crystal  symmetry  functional  result
PtCuIn<sub>4</sub>  I422  r2SCAN  Drude plasma energy (mean over directions) 6.955 eV; Drude plasma energy (in the basal plane) 7.047 eV; Drude plasma energy (along c) 6.768 eV; resistivity times mean free path, ρλ (mean over directions) 10.48 10⁻¹⁶ Ω m²; resistivity times mean free path, ρλ (in the basal plane) 10.58 10⁻¹⁶ Ω m²; resistivity times mean free path, ρλ (along c) 10.27 10⁻¹⁶ Ω m²
TiRhCu<sub>4</sub>  F-43m  PBEsol  Drude plasma energy (mean over directions) 3.529 eV; resistivity times mean free path, ρλ (mean over directions) 11.05 10⁻¹⁶ Ω m²; Poisson's ratio (Hill average) 0.333; longitudinal speed of sound in a polycrystal 5.597 km/s; transverse speed of sound in a polycrystal 2.804 km/s; elastic Debye temperature 405.3 K